Simulation summary

Q: What does PET-OMAD-S (machine-learned potential) give for Ba$_{2}$AuO$_{2}$F (R-3m)?
A: The cell volume V (hexagonal axes, Z = 3) is 396.9 Å³.

Q: What does r²SCAN give for P$_{2}$Se$_{3}$ (I2$_{1}$3)?
A: The conventional cell volume (Z = 4) is 872.2 Å³.

Task: estimate the GGA-PBEsol result for In$_{2}$Hf$_{2}$O$_{7}$ (C2/m).
Answer: volume of the unit cell 328.9 Å³, number of formula units Z 2 and volume per atom 14.95 Å³

Task: estimate the Stillinger-Weber (force field) result for ZnCd2Hg3S3Te3 (Cm).
Answer: unit cell volume 679.0 Å³ and number of formula units Z 2